| Compound | Space group | Case | Method | Average coefficient of linear thermal expansion between 300 K and 1600 K from MD simulations using a universal machine-learning potential [10⁻⁶/K] |
|---|---|---|---|---|
| ScPt2Al | P63/mmc | temperature: 1600 | PET-MAD, by classical dynamics | 14.0 |